DFT results

Crystal & Space group & Method & Result \\
\hline
Hf₂RhPd & C2/m, No. 12 & r2SCAN & mean atoms-in-molecules (AIM) charge on Hf 1.64 e; mean atoms-in-molecules (AIM) charge on Rh -1.75 e; mean atoms-in-molecules (AIM) charge on Pd -1.52 e \\
SrPd3P & Cm & r2SCAN & mean atoms-in-molecules (AIM) charge on Sr 1.44 e; mean atoms-in-molecules (AIM) charge on Pd -0.39 e; mean atoms-in-molecules (AIM) charge on P -0.27 e \\
Ca₈Sn₂Bi & C2/m, No. 12 & r2SCAN & mean atoms-in-molecules (AIM) charge on Ca 1.02 e; mean atoms-in-molecules (AIM) charge on Sn -2.85 e; mean atoms-in-molecules (AIM) charge on Bi -2.44 e \\
SrLaAgGe & F4̄3m, No. 216 & r2SCAN & mean atoms-in-molecules (AIM) charge on Sr 1.31 e; mean atoms-in-molecules (AIM) charge on La 1.41 e; mean atoms-in-molecules (AIM) charge on Ag -1.02 e; mean atoms-in-molecules (AIM) charge on Ge -1.70 e \\
AgTa₂Se₂S₄ & C2/m, No. 12 & r2SCAN+rVV10 & mean atoms-in-molecules (AIM) charge on Ag 0.39 e; mean atoms-in-molecules (AIM) charge on Ta 2.02 e; mean atoms-in-molecules (AIM) charge on Se -0.58 e; mean atoms-in-molecules (AIM) charge on S -0.82 e \\
YTeSe & Immm, No. 71 & r2SCAN+rVV10 & mean atoms-in-molecules (AIM) charge on Y 1.91 e; mean atoms-in-molecules (AIM) charge on Te -0.64 e; mean atoms-in-molecules (AIM) charge on Se -1.27 e \\
Sc₅Sn₃ & I4/mcm, No. 140 & r2SCAN & mean atoms-in-molecules (AIM) charge on Sc 1.28 e; mean atoms-in-molecules (AIM) charge on Sn -2.13 e \\
SrCdP₂O₇ & P2₁/c, No. 14 & r2SCAN & mean atoms-in-molecules (AIM) charge on Sr 1.72 e; mean atoms-in-molecules (AIM) charge on Cd 1.42 e; mean atoms-in-molecules (AIM) charge on P 3.87 e; mean atoms-in-molecules (AIM) charge on O -1.55 e \\
TaFe₅Pt₆ & Cmmm, No. 65 & r2SCAN & mean atoms-in-molecules (AIM) charge on Ta 1.64 e; mean atoms-in-molecules (AIM) charge on Fe 0.69 e; mean atoms-in-molecules (AIM) charge on Pt -0.85 e \\
FeNi₆Rh & P6̄m2, No. 187 & r2SCAN & mean atoms-in-molecules (AIM) charge on Fe 0.54 e; mean atoms-in-molecules (AIM) charge on Ni -0.04 e; mean atoms-in-molecules (AIM) charge on Rh -0.30 e \\
Zr₅Ga₃S & P6₃/mcm, No. 193 & r2SCAN & mean atoms-in-molecules (AIM) charge on Zr 1.27 e; mean atoms-in-molecules (AIM) charge on Ga -1.62 e; mean atoms-in-molecules (AIM) charge on S -1.50 e \\
Sc₂FeZn & P4/mmm, No. 123 & r2SCAN & mean atoms-in-molecules (AIM) charge on Sc 1.40 e; mean atoms-in-molecules (AIM) charge on Fe -1.52 e; mean atoms-in-molecules (AIM) charge on Zn -1.28 e \\